Simulation summary

Task: estimate the r²SCAN result for Ru in dilute solid solution in alpha-FeSi<sub>2</sub>.
Answer: solution energy of Ru on the Fe site -0.97 eV, solution energy of Ru on the Fe site at saturation 0.73 eV and relaxation volume of Ru on the Fe site 6.9 Å3